## intermetallic Mn5Pd6Zn (space group Immm, no. 71)
DFT-r2SCAN results
manganese 3d occupation number per atom: 5.4
manganese 3d band centre (filled states only, Fermi level at zero): -3.84 eV
palladium 4d occupation number per atom: 9.4
palladium 4d band centre (filled states only, Fermi level at zero): -3.74 eV
zinc 3d occupation number per atom: 10
zinc 3d band centre (filled states only, Fermi level at zero): -7.66 eV

## W2MnB2 (space group P4/mbm)
DFT-r2SCAN results
tungsten 5d occupation number per atom: 5.0
tungsten 5d band centre (filled states only, Fermi level at zero): -3.96 eV
manganese 3d occupation number per atom: 5.7
manganese 3d band centre (filled states only, Fermi level at zero): -2.68 eV
boron 2p occupation number per atom: 2.6
boron 2p band centre (filled states only, Fermi level at zero): -5.23 eV